Calculated properties

[r2SCAN] RbFeTi₂O₆ in Immm: heat of formation = -2.74 eV per atom
[PBE] IrO2 in P42/mnm: heat of formation = -0.80 eV per atom [experiment: formation enthalpy -242.7 kJ/mol (298.15 K)]